First-principles data

## β-diniobium nitride [P-31m, #162]
r2SCAN meta-GGA results
unit cell volume (Z = 3): 121.2 Å³